Simulation summary

Experiment gives NbB (Cmcm) a Debye temperature of 566 K (calorimetric, traces of Nb3B2, low-temperature specific heat). Within r2SCAN+D4, CrB-type NbB is found to have a longitudinal velocity of sound of 8.61 km/s, a transverse sound velocity of 5.31 km/s and a Debye characteristic temperature of 776 K.

As measured, AlWO4 (C2/m) has a density of 7.69 g/cm³ (single crystal). Within r2SCAN, AlWO4 in C2/m is found to have a theoretical density of 7.69 g/cm³, an energy above the convex hull of competing phases of -16 meV/atom and a cohesive energy of the solid of 6.53 eV per atom.